Simulation summary

Compound; Space group; Theory; Result
rock-salt NbC; Fm-3m; DFT (PBE); "unit cell volume 90.08 Å³; number of atoms in the cell 8; volume per atom 11.26 Å³"
NaScAl4; Pm; PET-MAD-S 1.6 (machine-learned potential); "unit-cell volume 116.2 Å³; number of formula units Z 1"